{"formula": "Ti3O4F2", "sg": "P4/mmm, No. 123", "xc": "r2SCAN+rVV10", "magnetic moment [μB per formula unit]": 0.00}
{"formula": "Fe5Al4Ge (iron aluminum germanide)", "sg": "P4/mmm, No. 123", "xc": "hybrid DFT (HSE06)", "remark": "doubtful: the cell isn't fully relaxed; another spin order may be lower", "magnetic moment [μB per formula unit]": 6.90}